DFT results

Formula	Space group	Functional	Unit cell volume (32 atoms) [Å³]
W2Ru2CuNi3	Fmmm	MACE-MPA-0 (machine-learned potential)	412.4